{"compound": "Mg3Y3Au2Cu", "space_group": "P-62m, hexagonal", "system": "-2.4% (11-20) biaxial strain", "method": "PBEsol", "density of states within about 0.2 eV of the Fermi level [states/eV per atom]": 0.758, "energy relative to the unstrained cell [meV/atom]": 8.234, "mean in-plane stress, positive in tension [GPa]": -2.584}
{"compound": "NbMn4Pt", "space_group": "F-43m", "method": "r2SCAN", "field gradient Vzz (Nb) [×10²¹ V/m²]": -1.68, "field gradient's asymmetry (Nb)": 0.00, "quadrupole coupling size (Nb) [MHz]": 13.0, "highest NQR line (Nb) [MHz]": 2.16, "field gradient Vzz (Mn) [×10²¹ V/m²]": 2.16, "field gradient's asymmetry (Mn)": 0.77}
{"compound": "CsAgBi2O4", "space_group": "C2/m, monoclinic", "method": "r²SCAN+rVV10", "electron mass (along b) [m_e]": 0.60, "electron mass (at 12° from c) [m_e]": 0.71, "electron mass (at 12° from the normal to the bc plane) [m_e]": 1.1}
{"compound": "YSbS3", "space_group": "P21/m, monoclinic", "method": "r²SCAN+rVV10", "rms displacement along one axis at 298 K (Y) [Å]": 0.090, "rms displacement along one axis at 298 K (Sb) [Å]": 0.101, "rms displacement along one axis at 298 K (S) [Å]": 0.094}
{"compound": "Ba2NiGa", "space_group": "R3m", "method": "PBEsol", "density [g/cm³]": 4.90, "energy above competing phases [meV/atom]": 23, "states at Fermi level [per eV per atom]": 1.08}
{"compound": "Li6Ti2O7", "space_group": "P-1, triclinic", "method": "HSE06", "theoretical least direct gap [eV]": 5.06, "theoretical band gap with spin-orbit coupling [eV]": 4.89}
{"compound": "Mg2In5Bi", "space_group": "Pbam, orthorhombic", "method": "r2SCAN", "unscreened plasma energy of free electrons [eV]": 6.21, "least unscreened plasma energy over polarisations [eV]": 5.86, "lowest plasmon [eV]": 11.39, "plasmonic quality −ε1/ε2 at 633 nm": 1.6, "sunlight absorbed by an opaque piece [%]": 14, "daylight through a 10 nm film [%]": 14}
{"compound": "ScRuGa", "space_group": "P-62m, hexagonal", "method": "r²SCAN+SOC", "theoretical band gap [eV]": 0.0}